At the r²SCAN level, La6Al3S14 [P3, no. 143] shows a shear modulus of elasticity of 27.2 GPa, an elastic modulus (E) of 71.2 GPa, a Poisson ratio of 0.31, a density ρ of 4.19 g cm⁻³, a bulk modulus of 60.9 GPa and an elastic anisotropy (universal index) of 0.30.
At the r²SCAN level, RhPdPt [P3m1, no. 156] shows a mean atoms-in-molecules (AIM) charge on Rh of 0.12 e, a mean atoms-in-molecules (AIM) charge on Pd of 0.02 e and a mean atoms-in-molecules (AIM) charge on Pt of -0.14 e.
At the r²SCAN+rVV10 level, HgAs [R-3m] shows a cohesive energy Ec of 1.87 eV/atom, a density ρ of 8.49 g cm⁻³ and an energy of formation including the spin-orbit interaction of 0.067 eV/atom.
At the r²SCAN level, the interface between Mg0.7La0.3O1.15 and 4H-SiC (remark: a learned potential made the glass) shows a gate insulator density ρ_ins of 4.277 g cm⁻³ and an insulator's high-frequency relative permittivity ε∞ of 3.380.